DFT results

When osmium-189 Mössbauer spectra of Ta3NbOs2 [Cmmm] is calculated with r²SCAN, the Os isomer shift relative to a ¹⁸⁹Ir source is -0.87 mm/s.
When NaCd2ScF8 [Cmmm] is calculated with r²SCAN, the distance to the convex hull is 37 meV atom⁻¹, the E_coh is 4.33 eV atom⁻¹ and the calculated density is 4.24 g cm⁻³.
When HgPdF4 [P21/c] is calculated with r2SCAN shifted to the HSE06 gap, the refractive index in the long-wavelength limit is 1.85, the optical permittivity ε_opt is 3.42, the refractive index at 589 nm is 1.92, the optical birefringence (λ → ∞) is 0.074, the double refraction for 589 nm light is 0.097 and the direct absorption onset at α = 1 μm⁻¹ is 3.09 eV.
We ran r²SCAN on CaGaSn [P63/mmc] and found that its bulk modulus B is 47 GPa.
When Ti5Si2Te2 [Cmce] is calculated with r²SCAN, the principal EFG component V_zz at the Si site is 1.56 ×10²¹ V/m², the EFG asymmetry parameter η at the Si site is 0.17, the principal EFG component V_zz at the Te site is 7.41 ×10²¹ V/m² and the EFG asymmetry parameter η at the Te site is 0.89.
When cobalt diarsenide [P21/c] (+0.5% [010] uniaxial strain) is calculated with r²SCAN (remark: without LO-TO splitting), the highest Γ-point phonon frequency is 321 cm^-1.
When KAlSbH [R3m] is calculated with r²SCAN (remark: without LO-TO splitting), the highest Γ-point phonon frequency is 1606 cm^-1.
We ran r2SCAN with HSE06 band edges on a Pt3Sn/AlN (0001) Schottky junction (remark: this method failed its lab check) and found that its n-type Schottky barrier is 3.13 eV and its p-type Schottky barrier is 2.48 eV.
When Sc4Ag3In2 [C2/m] is calculated with r²SCAN, the number of electrons in occupied 3d states per Sc atom is 1.9, the occupied Sc 3d band center relative to the Fermi level is -1.60 eV, the number of electrons in occupied 4d states per Ag atom is 9.7, the occupied Ag 4d band center relative to the Fermi level is -5.28 eV, the number of electrons in occupied 5s states per In atom is 1.3 and the occupied In 5s band center relative to the Fermi level is -6.02 eV.
When TbRh3B [Pm-3m] is calculated with r²SCAN (remark: 4f moments left out), the d ln μ/d ln V of the magnetic moment μ is 6.46 and the bulk modulus (K) is 196 GPa.
When the (10-10) face of In2Bi [P63/mmc] (terminated by 2 In over InBi) is calculated with r2SCAN+rVV10, the work function φ is 3.92 eV.
We ran r²SCAN on Na3PuV2S6 [C2/m] and found that its principal EFG component V_zz at the V site is -0.38 ×10²¹ V/m², its EFG asymmetry parameter η at the V site is 0.34, its V quadrupolar coupling constant C_Q (absolute value) is 0.474 MHz and its max. NQR freq. (V) is 0.100 MHz.
When MnFe(PO4)2 [P21/m] is calculated with r2SCAN+U, the ratio of bulk modulus to shear modulus is 1.33, the longitudinal acoustic velocity is 5.78 km/s, the S-wave velocity V_S is 3.54 km/s, the mean sound speed is 3.91 km/s, the θ_D is 517 K and the theoretical minimum κ_L is 1.4 W/(m·K).
We ran r²SCAN on Y2ScInC [P4/mmm] and found that its ε′(633 nm) is 13 and its imaginary part of the dielectric function at 633 nm is 19.
When rutile titanium dioxide [P42/mnm] is calculated with r²SCAN, the bulk modulus B is 235 GPa. In the lab, it shows a bulk modulus of 203 GPa (rutile, isothermal, pressure derivative assumed 4, static compression).
When CaTiF6 [C2/m] is calculated with r²SCAN, the principal EFG component V_zz at the Ca site is 0.029 ×10²¹ V/m², the EFG asymmetry parameter η at the Ca site is 0.97, the Ca quadrupolar coupling constant C_Q (absolute value) is 0.029 MHz, the max. NQR freq. (Ca) is 0.006 MHz, the principal EFG component V_zz at the Ti site is -0.022 ×10²¹ V/m² and the EFG asymmetry parameter η at the Ti site is 0.59.
When Sr4Pb3SnTe8 [R-3m] is calculated with r2SCAN+rVV10, the mean Bader charge on strontium atoms is 1.46 e, the mean Bader charge on lead atoms is 0.83 e, the mean Bader charge on tin atoms is 0.80 e and the mean Bader charge on tellurium atoms is -1.14 e.
We ran HSE06 on beta-vanadyl phosphate and found that its computed minimum direct energy gap is 3.36 eV and its computed electronic band gap E_g with SOC included is 3.29 eV.
When AgIr(SO4)2 [C2/m] is calculated with r2SCAN shifted to the HSE06 gap, the refractive index in the long-wavelength limit is 1.84, the optical permittivity ε_opt is 3.40, the refractive index at 589 nm is 1.88, the optical birefringence (λ → ∞) is 0.052, the double refraction for 589 nm light is 0.062 and the Abbe number is 34.
We ran PBEsol on RbTlS [R3m] and found that its volume is 33.1 A^3/atom.
When the V_N defect in C16H8F4N2S2 [P21/c] (host decomposition products as atomic reservoirs) is calculated with r2SCAN+rVV10 with HSE06 band edges, the energy of formation for net charge +1 with the electron chemical potential at the VBM is 1.57 eV, the energy of formation for net charge 0 with the electron chemical potential at the VBM is 1.67 eV and the energy of formation for net charge -1 with the electron chemical potential at the VBM is 4.41 eV.
When BaCoO2Br [Cmcm] is calculated with r2SCAN+U, the principal EFG component V_zz at the Ba site is -1.72 ×10²¹ V/m², the EFG asymmetry parameter η at the Ba site is 0.73, the Ba quadrupolar coupling constant C_Q (absolute value) is 9.81 MHz, the max. NQR freq. (Ba) is 5.32 MHz, the principal EFG component V_zz at the Co site is 14.5 ×10²¹ V/m² and the EFG asymmetry parameter η at the Co site is 0.15.
When Eu on Sn's site in Cs2Sn(NH2)6 [P-3] is calculated with r2SCAN+rVV10 with HSE06 band edges (remark: further charges may be stable), the 0–0 transition energy for electron capture starting from charge state 0 is 2.63 eV, the d_FC (electron capture, initial charge state 0) is 0.45 eV, the mean phonon energy of the q → q − 1 electron-capture transition with q = 0 is 57 meV, the classical electron capture barrier for charge state 0 is 2.67 eV, the PL peak position for radiative electron capture by the 0 charge state is 2.18 eV and the FWHM at 300 K of the luminescence from electron capture by a centre of charge 0 is 0.42 eV.
When BaSrAl4O8 [Imm2] is calculated with HSE06, the optical permittivity ε_opt is 2.79, the index of refraction is 1.67, the birefringence δ is 0.016, the sub-bandgap reflectance is 0.063 and the electronic polarisability is 17.3 Å³ per formula unit.